GeZr₃O₈ (space group Amm2) / GGA-PBE / unit cell volume (Z = 2) 273.3 Å³
hcp Pd / rSCAN / unit cell volume (2 atoms) 30.00 Å³ / volume per atom 15.00 Å³
Ba₃Cr₂O₈ (space group R3̄m) / RPBE / unit cell volume (hexagonal axes, 39 atoms) 657.5 Å³
Mg₃SeS₂ (space group C2/c) / r2SCAN meta-GGA / unit cell volume 443.3 Å³ / number of atoms in the cell 24 / volume per atom 18.47 Å³